Calculated properties

With r2SCAN, we obtain for the Cl_O-Mg_Zr associate in m-zirconia (remark: the host may rearrange around Cl_O–Mg_Zr(+1)) a (+/3+) thermodynamic transition level above the valence band edge of -0.11 eV and a (-/+) thermodynamic transition level above the valence band edge of 0.46 eV.
With HSE06, we obtain for B on In's site in ZnInGaO4 [R3m] (remark: further charges may be stable) a (0/2+) thermodynamic transition level above the valence band edge of 0.89 eV and a (0/2+) thermodynamic transition level below the conduction band edge of 2.14 eV.
With r2SCAN+rVV10 with HSE06 band edges, we obtain for Ti on W's site in 2H-WS2 [P63/mmc] a (-/0) thermodynamic transition level above the valence band edge of 0.34 eV, a (-/0) thermodynamic transition level below the conduction band edge of 1.23 eV, a (2-/-) thermodynamic transition level above the valence band edge of 0.85 eV and a (2-/-) thermodynamic transition level below the conduction band edge of 0.73 eV.
With HSE06, we obtain for the F_Se defect in Ag2SnSe3 [Imm2, no. 44] (site 4d at 0 0.17 0.25) a (0/+) thermodynamic transition level above the valence band edge of 0.05 eV and a (0/+) thermodynamic transition level below the conduction band edge of 0.06 eV.
With HSE06, we obtain for the C_N-V_B associate in c-boron nitride (remark: C_N–v_B(+1) can rearrange into a lower defect; C_N–v_B can rearrange into a lower defect) a (0/+) thermodynamic transition level above the valence band edge of 0.15 eV and a (0/+) thermodynamic transition level below the conduction band edge of 5.65 eV.
With HSE06, we obtain for the B_Si defect in MgAl2SiN4 [I-42m, no. 121] (remark: further charges may be stable) a (0/+) thermodynamic transition level above the valence band edge of 1.23 eV, a (0/+) thermodynamic transition level below the conduction band edge of 3.26 eV, a (-/0) thermodynamic transition level above the valence band edge of 1.45 eV and a (-/0) thermodynamic transition level below the conduction band edge of 3.03 eV.
Calculations on the Mg_Al defect in YMgAlSe4 [Imma, no. 74] with r2SCAN+rVV10 with HSE06 band edges yield a (-/0) thermodynamic transition level above the valence band edge of 0.05 eV and a (-/0) thermodynamic transition level below the conduction band edge of 1.34 eV.
With DD-RSH-CAM, we obtain for the H_i defect in Ga3AlO6 [P-1, no. 2] a (-/+) thermodynamic transition level above the valence band edge of 5.43 eV and a (-/+) thermodynamic transition level below the conduction band edge of 0.86 eV.
With r2SCAN with HSE06 band edges, we obtain for B vacancy in Ag2GaBS4 [I-4] a (+/2+) thermodynamic transition level above the valence band edge of 0.16 eV, a (+/2+) thermodynamic transition level below the conduction band edge of 2.66 eV, a (-/+) thermodynamic transition level above the valence band edge of 0.70 eV, a (-/+) thermodynamic transition level below the conduction band edge of 2.12 eV, a (3-/-) thermodynamic transition level above the valence band edge of 1.38 eV and a (3-/-) thermodynamic transition level below the conduction band edge of 1.44 eV.
With HSE06, we obtain for F on O's site in Ba(ClO3)2·H2O [C2/c] (site 4e at 0 0.8 0.25) (remark: further charges may be stable) a (0/+) thermodynamic transition level above the valence band edge of 3.06 eV, a (0/+) thermodynamic transition level below the conduction band edge of 4.04 eV, a (-/0) thermodynamic transition level above the valence band edge of 3.61 eV and a (-/0) thermodynamic transition level below the conduction band edge of 3.49 eV.
Calculations on the La_i defect in LaY7O12 [C2/c, no. 15] with r2SCAN with HSE06 band edges yield a (-/0) thermodynamic transition level above the valence band edge of 4.92 eV, a (-/0) thermodynamic transition level below the conduction band edge of 0.64 eV, a (2-/-) thermodynamic transition level above the valence band edge of 5.13 eV and a (2-/-) thermodynamic transition level below the conduction band edge of 0.44 eV.
Calculations on the Al_Ga-V_N associate in wurtzite gallium nitride [P63mc, no. 186] with HSE06 yield a (+/3+) thermodynamic transition level above the valence band edge of 0.53 eV, a (+/3+) thermodynamic transition level below the conduction band edge of 2.67 eV, a (0/+) thermodynamic transition level above the valence band edge of 3.17 eV and a (0/+) thermodynamic transition level below the conduction band edge of 0.02 eV.
Calculations on Nd on Ag's site in Ag6Mo10O33 [P-1] (site 2i at 0.16 0.48 0.21) with DD-RSH-CAM (remark: further charges may be stable; 4f levels left out) yield a (+/2+) thermodynamic transition level above the valence band edge of 2.98 eV and a (+/2+) thermodynamic transition level below the conduction band edge of 1.27 eV.
With r2SCAN with HSE06 band edges, we obtain for the V_O defect in Mg2(BO3)F [Pnma, no. 62] (site 4c at 0.03 0.25 0.86) (remark: further charges may be stable) a (2-/-) thermodynamic transition level above the valence band edge of 6.30 eV and a (2-/-) thermodynamic transition level below the conduction band edge of 0.24 eV.
With HSE06, we obtain for the N_O defect in MgZnO2 [P3m1, no. 156] (site 1a at 0 0 0.61) a (0/+) thermodynamic transition level above the valence band edge of 0.50 eV, a (0/+) thermodynamic transition level below the conduction band edge of 3.03 eV, a (-/0) thermodynamic transition level above the valence band edge of 2.00 eV and a (-/0) thermodynamic transition level below the conduction band edge of 1.54 eV.
With r2SCAN+rVV10 with HSE06 band edges, we obtain for the V_S defect in β-potassium bismuth sulfide (remark: further charges may be stable) a (0/2+) thermodynamic transition level above the valence band edge of 1.41 eV and a (0/2+) thermodynamic transition level below the conduction band edge of 0.73 eV.